Simulation summary

Y3CoGaS7 (space group P6_3, no. 173)
functional: PBEsol
unit cell volume (Z = 2): 462.3 Å³

LaMnAlO4 (space group P3, no. 143)
functional: r2SCAN+U
volume of the unit cell: 413.0 Å³
number of atoms in the cell: 35

GaAl5P3As3 (space group P3m1)
functional: GFN1-xTB (tight binding)
unit-cell volume: 260.5 Å³
number of atoms in the cell: 12

MgSe2 (space group C2/m, no. 12)
functional: PBEsol
unit cell volume: 145.1 Å³
number of formula units Z: 2

Mg16Cr3S19 (space group I4/mmm)
functional: r²SCAN
volume of the unit cell: 1316 Å³
number of atoms in the cell: 76

SrPt3Ga2 (space group P6/mmm, no. 191)
functional: HSE06
unit cell volume (6 atoms): 110.5 Å³
volume per atom: 18.41 Å³

Y5Ru19P12 (space group P-62m, no. 189)
functional: r²SCAN
unit-cell volume (36 atoms): 532.1 Å³
volume per atom: 14.78 Å³

CdIn4Br6 (space group R32, no. 155)
functional: r2SCAN+rVV10
unit cell volume (hexagonal axes): 1165 Å³
number of formula units Z: 3

KZrF5 (space group P2_1/c, no. 14)
functional: PBE0
volume of the unit cell: 471.8 Å³
number of atoms in the cell: 28
volume per atom: 16.85 Å³

Sr2Ru2Si2B (space group C2/m)
functional: r²SCAN
volume of the unit cell: 286.0 Å³
number of atoms in the cell: 14

NbCoPd7 (space group Imm2, no. 44)
functional: r²SCAN
cell volume (18 atoms): 266.0 Å³

BaCaAu2 (space group P4/mmm, no. 123)
functional: MS-B86bl
conventional cell volume: 112.2 Å³
number of formula units Z: 1